Calculated properties

Task: estimate the DFT (r2SCAN) result for the (001) surface of LuZr2As3 in Fmmm (slab: large).
Answer: adsorption energy of H by r2SCAN 0.21 eV